DFT results

HISS gives Ag2CdSnSe3S (Pm) (remark: doubtful: this method may have relaxed the cell to another structure than the given one) a unit-cell volume of 221.2 Å³ and a number of formula units Z of 1.
PBE predicts that BiSn (Fm-3m) has a unit-cell volume (Z = 4) of 258.6 Å³.